Calculated properties

Formula  Symmetry  System  Method  Remark  Surface electron affinity χ at the G_0W_0 level [eV]  Ionisation energy of the most stable surface (G₀W₀) [eV]
Mg2Te3O8  C2/c  (110) surface  G0W0@r2SCAN, with the vacuum from r2SCAN  about 0.3 eV less on a face of like energy  2.11  7.72